Computed values

* La3SnO6 (Cmc2_1, no. 36): r2SCAN volume-normalised absorption cross-section of a small spherical particle in water over 400–700 nm 4.5 μm²/μm³, volume-normalised absorption cross-section of a small spherical particle in water over 700–1350 nm 4.3 μm²/μm³
* ZrPtSe2Te2 (P3m1, no. 156): TM electronic DOS in a window of about ±0.4 eV centered on the Fermi energy 0.234 states/eV per atom